Simulation summary

KCu₃Si₄O₁₂ [#12] | r2SCAN | unit cell volume: 474.0 Å³ | number of formula units Z: 2
Al₂Ga₂GeAs₂Se [#5] | PBEsol | volume of the unit cell (16 atoms): 371.4 Å³
SrGaSn [#194] | PBEsol | unit-cell volume: 329.4 Å³ | number of atoms in the cell: 12
CoNiCuAl₂ [#156] | HISS | unit cell volume (5 atoms): 64.01 Å³ | volume per atom: 12.80 Å³
SrZn₂Cl₆ [#15] | r²SCAN+rVV10 | cell volume (36 atoms): 923.4 Å³
C₁₆H₁₂N₈Te₂ [#2] | r²SCAN+D3(BJ)-ATM | unit cell volume: 431.1 Å³ | number of formula units Z: 1 | volume per atom: 11.35 Å³
Ag₂ClI [#99] | PBE+D3(BJ) | unit cell volume: 100.5 Å³ | number of formula units Z: 1
CsPbCl3 [Pnma] | PBEsol | unit cell volume (20 atoms): 647.9 Å³ | volume per atom: 32.39 Å³
LiPuAs₂ [#11] | r2SCAN | volume of the unit cell (16 atoms): 326.4 Å³ | volume per atom: 20.40 Å³
GaAl4P4Sb [R3m] | r2SCAN | unit cell volume (hexagonal axes, 30 atoms): 661.8 Å³
YGaCO [P63mc] | r2SCAN | unit cell volume (Z = 2): 109.3 Å³
Mg₃ZnO₄ [#31] | HSE06 | unit cell volume: 189.3 Å³ | number of formula units Z: 2 | volume per atom: 11.83 Å³
Mg30SnTe32 [P-43m] | r²SCAN+rVV10 | conventional cell volume: 2123 Å³ | number of formula units Z: 1 | volume per atom: 33.70 Å³
NbRu₄Al₃ [#141] | r2SCAN | conventional cell volume (32 atoms): 445.4 Å³
SrPbU2O8 [R-3m] | r²SCAN+rVV10 | unit cell volume (hexagonal axes, Z = 3): 495.0 Å³
LaScAu [#62] | r2SCAN | unit cell volume (Z = 4): 312.8 Å³ | volume per atom: 26.07 Å³
SrTiO₃ [#99] | RPBE+U | cell volume V: 63.30 Å³ | number of formula units Z: 1
CoPtSi2 [P21] | PBEsol | conventional cell volume (Z = 2): 99.46 Å³
NaLi₂Bi [#71] | r2SCAN | conventional cell volume (Z = 2): 168.5 Å³ | volume per atom: 21.06 Å³
pyrite-type SnO₂ | RPBE | cell volume V: 140.2 Å³ | number of atoms in the cell: 12
Gd₂Au₄O₉ [#136] | r2SCAN | cell volume V (Z = 4): 851.4 Å³
Ac3O4 [I-43d] | r²SCAN+rVV10 | volume of the unit cell: 475.7 Å³ | number of atoms in the cell: 28 | volume per atom: 16.99 Å³
Li₂TiN₂ [#51] | HSE06 | cell volume: 105.1 Å³ | number of atoms in the cell: 10
ordered Mg₀.₈Zn₀.₂O [#87] | PET-MAD-S 1.6 (machine-learned potential) | volume of the conventional unit cell (20 atoms): 187.0 Å³ | volume per atom: 9.350 Å³